{"compound": "Li2NiCl4", "space_group": "Cmmm", "method": "r2SCAN+U", "mean local plus induced spin moment per Ni atom [μ_B]": 2}
{"compound": "Tm6ReO12", "space_group": "R-3", "method": "r2SCAN", "mean local plus induced spin moment per Re atom [μ_B]": 1}
{"compound": "PdAlF6", "space_group": "P-1", "method": "r2SCAN", "mean local plus induced spin moment per Pd atom [μ_B]": 1}
{"compound": "BaPdIrO6", "space_group": "P312", "method": "r2SCAN", "mean local plus induced spin moment per Ir atom [μ_B]": 3}
{"compound": "β-chromium(III) oxyhydroxide", "space_group": "Pmn21", "method": "r2SCAN+U", "mean local plus induced spin moment per Cr atom [μ_B]": 3}
{"compound": "AgCo(SeO4)2", "space_group": "C2/m", "method": "r2SCAN+U", "mean local plus induced spin moment per Ag atom [μ_B]": 1, "mean local plus induced spin moment per Co atom [μ_B]": 3}